Computed values

CaMgLa2Ga8 in P-4m2, 2 + 2 superlattice by MACE-MPA-0 (machine-learned potential) → average volume per atom 21.0 A^3/atom
orthorhombic MgIn in Pmma, No. 51 by DFT (r2SCAN) → absolute value of eQV_zz/h at the indium nucleus 57.8 MHz, highest-frequency In NQR line 9.64 MHz
tetragonal Sc3TiRu4 in P4/mmm, No. 123 by DFT (r2SCAN) → interband ε_2 at 3 eV 20, interband ε_2 at 5 eV 13
triclinic MnPd4Cu in P-1, No. 2 by PBEsol+DMFT → largest persistent d-electron local moment in the paramagnet 4.002 Bohr magnetons, largest instantaneous d-electron local moment 4.089 Bohr magnetons